Computed values

tetragonal LaCoIn5 [P4/mmm]
functional: PBE
unit cell volume (Z = 1): 168.2 Å³

KPdCrF6 [Pmmm]
functional: r2SCAN+U
unit cell volume (9 atoms): 135.7 Å³
volume per atom: 15.08 Å³

BaSrO2 [P4/mmm]
functional: revPBE
unit cell volume: 81.63 Å³
number of formula units Z: 1

cubic Ba2BiTaO6 [Fm-3m]
functional: BLYP
unit cell volume (Z = 4): 683.0 Å³

monoclinic Sr2PaNpO8 [P2/m]
functional: r2SCAN
unit cell volume: 169.7 Å³
number of atoms in the cell: 12

hexagonal La2RuRh3 [P63/mmc]
functional: r2SCAN
unit cell volume: 224.6 Å³
number of atoms in the cell: 12

cubic W4CoGaS8 [F-43m]
functional: MACE-MPA-0 (machine-learned potential)
unit cell volume: 968.5 Å³
number of formula units Z: 4

rhombohedral Ag5Ge [R32]
functional: r2SCAN
unit cell volume (hexagonal axes, Z = 3): 311.3 Å³

hexagonal HfZrN2 [P-6m2]
functional: LDA
unit cell volume (4 atoms): 45.65 Å³

tetragonal YPd2Si2 [I4/mmm]
functional: PBEsol
unit cell volume: 166.3 Å³
number of formula units Z: 2
volume per atom: 16.63 Å³

rhombohedral ScAuS2 [R-3m]
functional: r2SCAN
unit cell volume (hexagonal axes): 231.4 Å³
number of atoms in the cell: 12

tetragonal Rb2SrCdAs2 [P-4m2]
functional: r2SCAN
unit cell volume (Z = 1): 202.0 Å³
volume per atom: 33.66 Å³